First-principles data

r2SCAN+rVV10 run on LaMg3Sb3 in R-3, No. 148 finished: volume = 30.8 Å³ per atom
r²SCAN run on Mn5Pt7 in Pmmm, No. 47 finished: volume = 14.9 Å³ per atom